DFT results

Crystal, Symmetry, System, Method, Remark, Result
BaMoO8SrW, No. 82, -, PET-OMat-S (machine-learned potential), -, lowest q = 0 optical phonon frequency ν_opt (minus sign if imaginary) 71.98 cm⁻¹
Hf3Se5Te3W, No. 156, -, rVV10, -, lowest q = 0 optical phonon frequency ν_opt (minus sign if imaginary) 15.45 cm⁻¹
Ag2CuMo2, No. 107, at 12 gigapascals, EAM (force field), doubtful: it relaxed to a cell whose proportions differ from the given one's by over 8%, lowest q = 0 optical phonon frequency ν_opt (minus sign if imaginary) 88.45 cm⁻¹
AlAs3In3Sb, No. 25, at 2 gigapascals, BEEF-vdW, -, lowest q = 0 optical phonon frequency ν_opt (minus sign if imaginary) 32.22 cm⁻¹
Ga2MgTe4, No. 82, -, PET-OMat-S (machine-learned potential), -, lowest q = 0 optical phonon frequency ν_opt (minus sign if imaginary) 55.83 cm⁻¹; average κL at 300 K 3.253 W/mK; in-plane (⊥ c) lattice thermal conductivity at 300 K 2.901 W/mK; lattice contribution to the c-axis thermal conductivity at 300 K 3.957 W/mK; isotropic average of the lattice thermal conductivity tensor at 300 K in the absence of isotopic disorder 3.317 W/mK
TiMo3CN3, P3m1, -, DFT (PBEsol), -, lowest q = 0 optical phonon frequency ν_opt (minus sign if imaginary) 138.4 cm⁻¹; phonon-induced electrical resistivity parallel to the basal plane at 300 K 47.84 μΩ·cm; ρph(300 K) along c 210.6 μΩ·cm; λ 0.718; electronic mean free path at T = 300 K 2.173 nm
Co2Pd3RuSi3, No. 38, -, PET-OMat-S (machine-learned potential), -, lowest q = 0 optical phonon frequency ν_opt (minus sign if imaginary) 86.79 cm⁻¹
Ga4S2Se3, No. 12, -, MACE-MPA-0 (machine-learned potential), -, lowest q = 0 optical phonon frequency ν_opt (minus sign if imaginary) 37.74 cm⁻¹
Hf2NbTe2, I4/mmm, -, r²SCAN+D3(BJ), -, lowest q = 0 optical phonon frequency ν_opt (minus sign if imaginary) 51.39 cm⁻¹
ReB2-type RuB2, P63/mmc, +2% uniaxial strain along [0001], HSE06 hybrid DFT, -, lowest q = 0 optical phonon frequency ν_opt (minus sign if imaginary) 178.5 cm⁻¹
AlPS4, No. 82, -, DFT (PBEsol), -, "lowest q = 0 optical phonon frequency ν_opt (minus sign if imaginary) 101.4 cm⁻¹; orientationally averaged electronic relative permittivity εr,∞ 5.459; mean long-wavelength refractive index 2.337; birefringence Δn (ne − no) 0.037"
LaPtZn, No. 187, -, PET-OMat-S (machine-learned potential), -, lowest q = 0 optical phonon frequency ν_opt (minus sign if imaginary) 69.10 cm⁻¹
As2BaIrRu, No. 119, -, DFT (PBEsol), -, lowest q = 0 optical phonon frequency ν_opt (minus sign if imaginary) 77.30 cm⁻¹; phonon-induced electrical resistivity parallel to the basal plane at 300 K 40.68 μΩ·cm; ρph(300 K) along c 65.80 μΩ·cm; λ 0.428; electronic mean free path at T = 300 K 4.434 nm
NaFeS3, R-3, -1% biaxial strain in the (0001) plane, PET-MAD-S 1.6 (machine-learned potential), doubtful: it relaxed to a cell whose proportions differ from the given one's by over 8%, lowest q = 0 optical phonon frequency ν_opt (minus sign if imaginary) 52.74 cm⁻¹
Al4HgSSb4, No. 160, -, r2SCAN meta-GGA, -, lowest q = 0 optical phonon frequency ν_opt (minus sign if imaginary) 21.23 cm⁻¹
CdCu2Zr, No. 225, -, DFT (PBEsol), -, lowest q = 0 optical phonon frequency ν_opt (minus sign if imaginary) 135.6 cm⁻¹
CdI2-type S2Si, -, under uniaxial strain of +1.5% in the [11-20] direction, HSE06+D3(BJ), -, lowest q = 0 optical phonon frequency ν_opt (minus sign if imaginary) 248.1 cm⁻¹
ClO2Rb, No. 63, -0.5% (001) biaxial strain, r²SCAN+D4, -, "lowest q = 0 optical phonon frequency ν_opt (minus sign if imaginary) 27.81 cm⁻¹; orientationally averaged electronic relative permittivity εr,∞ 2.496; mean long-wavelength refractive index 1.580"
BaRu2Sn2, No. 139, -, r2SCAN meta-GGA, -, lowest q = 0 optical phonon frequency ν_opt (minus sign if imaginary) 80.46 cm⁻¹
CsKAg2O4, C2, -3% biaxial strain in the (001) plane, DFT (PBEsol), -, "lowest q = 0 optical phonon frequency ν_opt (minus sign if imaginary) 57.88 cm⁻¹; orientationally averaged electronic relative permittivity εr,∞ 4.013; mean long-wavelength refractive index 2.003"
GaSiTi, No. 63, at 12 gigapascals, HSE06 hybrid DFT, -, lowest q = 0 optical phonon frequency ν_opt (minus sign if imaginary) 129.3 cm⁻¹
BeCaO4Zn2, No. 121, -, r2SCAN meta-GGA, doubtful: it relaxed to a cell whose proportions differ from the given one's by over 8%, lowest q = 0 optical phonon frequency ν_opt (minus sign if imaginary) 148.6 cm⁻¹
As3Ga4In2P3, No. 156, -, PET-OMat-S (machine-learned potential), -, lowest q = 0 optical phonon frequency ν_opt (minus sign if imaginary) 34.77 cm⁻¹; average κL at 300 K 14.37 W/mK; in-plane (⊥ c) lattice thermal conductivity at 300 K 16.26 W/mK; lattice contribution to the c-axis thermal conductivity at 300 K 10.58 W/mK; isotropic average of the lattice thermal conductivity tensor at 300 K in the absence of isotopic disorder 14.55 W/mK
RbCaSbI6, P312, -, DFT (PBEsol), -, "lowest q = 0 optical phonon frequency ν_opt (minus sign if imaginary) 11.37 cm⁻¹; orientationally averaged electronic relative permittivity εr,∞ 4.145; mean long-wavelength refractive index 2.036; birefringence Δn (ne − no) -0.190"
HfTe6Ti, No. 6, -, r²SCAN+rVV10, -, lowest q = 0 optical phonon frequency ν_opt (minus sign if imaginary) 36.01 cm⁻¹
F6PdRu, No. 148, +0.5% (0001) biaxial strain, SevenNet-0 (machine-learned potential), -, lowest q = 0 optical phonon frequency ν_opt (minus sign if imaginary) 108.0 cm⁻¹
GaInO8P2, No. 5, -, r2SCAN meta-GGA, -, lowest q = 0 optical phonon frequency ν_opt (minus sign if imaginary) 64.97 cm⁻¹
MnFe3, P63/mmc, -, HSE06 hybrid DFT, -, lowest q = 0 optical phonon frequency ν_opt (minus sign if imaginary) 111.5 cm⁻¹
Ga3InP2Sb2, No. 115, -1% (001) biaxial strain, DFT (PBEsol), -, lowest q = 0 optical phonon frequency ν_opt (minus sign if imaginary) 45.96 cm⁻¹
COTe, No. 160, under uniaxial strain of -1% in the [11-20] direction, r²SCAN+D3(BJ), doubtful: the differences between the cells may be largely numerical noise or rounding, lowest q = 0 optical phonon frequency ν_opt (minus sign if imaginary) 75.85 cm⁻¹
Cd4PbS5, No. 139, -, r2SCAN meta-GGA, -, lowest q = 0 optical phonon frequency ν_opt (minus sign if imaginary) 36.75 cm⁻¹
epsilon-InNi, -, -, HSE06 hybrid DFT, -, lowest q = 0 optical phonon frequency ν_opt (minus sign if imaginary) 74.72 cm⁻¹